First-principles data

r²SCAN+rVV10 run on rubidium thallium plutonium chloride (RbTlPuCl6) in P-31c finished: E_form = -1.98 eV per atom
r²SCAN+U+rVV10 run on cesium manganese bromide (Cs2MnBr5) in P4/mmm finished: E_form = -1.52 eV per atom
TPSS run on ordered MgS0.8Se0.2 in R3m (remark: doubtful: it includes the strain energy of another functional's geometry) finished: E_form = -1.46 eV per atom
r²SCAN+D3(BJ) run on In5GaSe3S3 in P3m1 finished: E_form = -0.70 eV per atom
DFT-LDA run on SrWF6 in P312 finished: E_form = -3.04 eV per atom
r²SCAN+rVV10 run on H2ILa in R-3m finished: E_form = -1.12 eV per atom
DFT (PBEsol) run on CrAg5 intermetallic in Cmmm finished: E_form = 0.21 eV per atom
r2SCAN meta-GGA run on gadolinium erbium silver sulfide (GdErAg2S4) in Cmm2 finished: E_form = -1.55 eV per atom
r2SCAN meta-GGA run on magnesium platinum telluride (MgPtTe) in F-43m finished: E_form = -0.73 eV per atom
DFT (PBEsol) run on AuNiSn intermetallic in P4/nmm finished: E_form = -0.16 eV per atom
r2SCAN meta-GGA run on lanthanum americium nitride (LaAm2N3) in C2/m finished: E_form = -1.35 eV per atom
DFT-LDA run on BiBr3Cl3Li2Rb in P1 (remark: doubtful: it includes the strain energy of another functional's geometry) finished: E_form = -1.61 eV per atom
HSE06 hybrid DFT run on BiClF7Sb in P-1 finished: E_form = -2.21 eV per atom
r²SCAN+rVV10 run on indium selenide (In6Se7) in P21/m finished: E_form = -0.65 eV per atom
r2SCAN meta-GGA run on Y2Pd15Ag2 in R-3m finished: E_form = -0.33 eV per atom
vdW-DF run on ordered Cs0.5Rb1.5PtBiSb in Amm2, 1/1 superlattice (remark: doubtful: it includes the strain energy of another functional's geometry) finished: E_form = -0.48 eV per atom
DFT (PBE) run on sodium vanadium oxide (NaV2O4) in C2/c finished: E_form = -2.24 eV per atom
r²SCAN+U run on Ba3CrNb2O9 in P-3m1 finished: E_form = -3.13 eV per atom
r2SCAN meta-GGA run on benitoite-type barium zirconium trisilicate finished: E_form = -3.29 eV per atom
DFT (PBEsol) run on barium calcium selenide (Ba2CaSe3) in P-3m1 finished: E_form = -2.02 eV per atom
r²SCAN+rVV10 run on BrClTl in Fmm2 finished: E_form = -0.85 eV per atom
r²SCAN+U+rVV10 run on Br2ClInMn in P21/m finished: E_form = -1.12 eV per atom
r²SCAN+rVV10 run on ordered Hg0.5Cd0.5Te0.5Se0.5 in I212121 finished: E_form = -0.40 eV per atom
r²SCAN+rVV10 run on ordered PSeBr0.75Cl0.25 in Cm (remark: doubtful: it includes the strain energy of another functional's geometry) finished: E_form = -0.22 eV per atom